Formula  Space group  System  Functional  FWHM of the defect emission band at 300 K [eV]  Total Huang-Rhys (HR) factor of the defect centre
ordered Sb2Se2.625S0.375  P-1  Sn_{Se}  the study of a defect (r2SCAN+rVV10, along one configuration coordinate)  0.31  19.7
TiPb3O5  P2_1  Li_{Pb}  the study of a defect (r2SCAN, along one configuration coordinate)  0.55  14.2
ordered Hf0.75Ti0.25O2  I-42m  Tl_{Hf}  the study of a defect (r2SCAN, along one configuration coordinate)  0.75  32.2
V8BaO21  P-1  Ti_{V}  the study of a defect (r2SCAN, along one configuration coordinate)  0.63  13.6
Ba3Te2O9  P63/mmc  Nb on Te's site  the study of a defect (r2SCAN, along one configuration coordinate)  0.73  25.2
α-Ge3N4  -  Al_{Ge}  the study of a defect (r2SCAN, along one configuration coordinate)  0.53  10.8